Calculated properties

Task: estimate the r2SCAN result for Zr4BiSbP2 (P-6m2, No. 187).
Answer: minimum Zr–P interatomic distance 2.60 angstrom, minimum Zr–Sb interatomic distance 2.96 angstrom and minimum Zr–Bi interatomic distance 3.03 angstrom

Task: estimate the r2SCAN result for Mg4MnPd5 (P4/mmm, No. 123).
Answer: minimum Mn–Pd interatomic distance 2.71 angstrom and minimum Mg–Pd interatomic distance 2.74 angstrom